Calculated properties

Within r2SCAN, chalcopyrite MgSiP2 [I-42d] is found to have a powder SHG coefficient of 33.3 pm/V, a max. d_SHG (all polarizations parallel) of 45.5 pm/V and a Miller δ of 0.110 pm/V.
Within r2SCAN, ordered Mg0.5Zn0.5Te [I-42d] is found to have a powder SHG coefficient of 21.6 pm/V, a max. d_SHG (all polarizations parallel) of 29.5 pm/V and a Miller δ of 0.153 pm/V.
Within r2SCAN, Cu2CdSiTeS3 [Cm] is found to have a powder SHG coefficient of 27.3 pm/V, a max. d_SHG (all polarizations parallel) of 61.1 pm/V and a Miller δ of 0.089 pm/V.
Ag3NbTe4 [P-43m] was studied in r2SCAN, where its powder SHG coefficient equals 9.20 pm/V, its max. d_SHG (all polarizations parallel) equals 12.6 pm/V, its optical index n equals 2.686 and its Miller δ equals 0.038 pm/V.
Mg2GaSbO6 [R3] was studied in r2SCAN, where its powder SHG coefficient equals 1.72 pm/V, its max. d_SHG (all polarizations parallel) equals 2.96 pm/V and its Miller δ equals 0.091 pm/V.
ordered Sc0.125Al0.875N [Cm] was studied in r2SCAN, where its powder SHG coefficient equals 2.90 pm/V, its max. d_SHG (all polarizations parallel) equals 4.36 pm/V and its Miller δ equals 0.067 pm/V.
Within r2SCAN, BaYZn3GaO7 [P63mc] is found to have a powder SHG coefficient of 0.88 pm/V, a max. d_SHG (all polarizations parallel) of 2.06 pm/V and a Miller δ of 0.041 pm/V.
Within r2SCAN, ZnIn2Se2S2 [C2] is found to have a powder SHG coefficient of 23.9 pm/V, a max. d_SHG (all polarizations parallel) of 35.9 pm/V and a Miller δ of 0.166 pm/V.
Within r2SCAN, ordered Cd0.2Zn0.8S [P3m1] is found to have a powder SHG coefficient of 6.13 pm/V, a max. d_SHG (all polarizations parallel) of 12.7 pm/V and a Miller δ of 0.071 pm/V.
Within r2SCAN, HfTi2Pd4Sb4 [I-42m] is found to have a powder SHG coefficient of 44.4 pm/V, a max. d_SHG (all polarizations parallel) of 60.6 pm/V and a Miller δ of 0.007 pm/V.
Ca4BiSbO [I4mm] was studied in r2SCAN, where its powder SHG coefficient equals 2.53 pm/V, its max. d_SHG (all polarizations parallel) equals 2.81 pm/V and its Miller δ equals 0.007 pm/V.
Within r2SCAN, TeS2 [C2] is found to have a powder SHG coefficient of 105 pm/V, a max. d_SHG (all polarizations parallel) of 201 pm/V and a Miller δ of 0.209 pm/V.